LaCuAsO (space group P4/nmm, No. 129)
functional: r2SCAN meta-GGA
interband ε2 (3 eV): 6.4
interband ε2 (5 eV): 6.1

TaVNi12In2 (space group I4/mmm, No. 139)
functional: PBEsol+DMFT
largest lasting moment of a d shell in the paramagnet: 0.193 μB
largest instantaneous moment of a d shell: 1.885 μB
mass enhancement of the quasiparticles: 1.337

B1 KI(110) on a rhombohedral B6As(10-11) substrate
functional: r2SCAN+rVV10
work of separation: 0.55 J/m²
shortest distance across: 2.29 Å
interface dipole: -1.85 eV

Y2SiTe (space group C2/m)
functional: GGA-PBEsol
density of states within about 0.4 eV of the Fermi level: 0.318 states/eV per atom

La2Rh4SbAs3 (space group P-4m2, No. 115)
functional: r2SCAN meta-GGA
magnetisation: 0.052 T
spin polarisation at Fermi level: 12 %

TlSmSe2(10-110) (space group R-3m, No. 166), outermost layer Se, subsurface TlSm, from the bulk band edges
functional: HSE06 hybrid DFT
remark: 4f levels left out
surface electron affinity: 2.95 eV

Mn2(OH)2BrCl (space group P3m1, No. 156)
functional: r2SCAN+U+rVV10
electron mass (in the ab plane): 0.41 m_e
electron mass (along c): 0.33 m_e

TaPd5Pt2 (space group Pbam, No. 55)
functional: r2SCAN meta-GGA
colour CIELAB (L*): 84
colour CIELAB (a*): 1
colour CIELAB (b*): 3
colour CIELAB (C*): 3